Computed values

formula & symmetry & method & remark & result \\
\hline
K$_2$OsO$_2$F$_4$ & No. 12 & PBEsol & doubtful: two programs disagree under PBEsol & volume of the conventional unit cell 259.2 Å³; number of atoms in the cell 18 \\
Zn$_2$SeS & No. 8 & r2SCAN & - & volume of the conventional unit cell 506.7 Å³; number of formula units Z 6 \\
HgBe3S3Se & R3m & r2SCAN & - & volume of the conventional unit cell (hexagonal axes) 422.7 Å³; number of atoms in the cell 24 \\
Hf3Mn8Ga & P3m1 & r2SCAN & - & volume of the conventional unit cell (12 atoms) 183.4 Å³ \\
Na$_3$Cu$_3$As$_2$Se$_2$S$_6$ & No. 1 & MACE-MPA-0 (machine-learned potential) & - & volume of the conventional unit cell (16 atoms) 367.5 Å³ \\
Y$_2$PN & No. 123 & WC & - & volume of the conventional unit cell (4 atoms) 73.62 Å³ \\
LiBi$_2$OsO$_6$ & No. 14 & r2SCAN & - & volume of the conventional unit cell 248.2 Å³; number of formula units Z 2 \\
Na$_5$C$_4$S$_2$ & No. 63 & r2SCAN & - & volume of the conventional unit cell 765.6 Å³; number of atoms in the cell 44 \\
Ca$_2$CuAl$_3$ & No. 194 & SevenNet-l3i5 (machine-learned potential) & - & volume of the conventional unit cell (Z = 2) 244.4 Å³ \\
HfTaGe$_2$ & No. 123 & LDA & - & volume of the conventional unit cell 71.74 Å³; number of atoms in the cell 4 \\
Pt$_4$Ni$_4$Ge$_3$Si$_5$ & No. 6 & MACE-MPA-0 (machine-learned potential) & - & volume of the conventional unit cell 229.5 Å³; number of atoms in the cell 16 \\
Bi$_5$Te$_6$ & No. 8 & r2SCAN+rVV10 & - & volume of the conventional unit cell (Z = 4) 1771 Å³ \\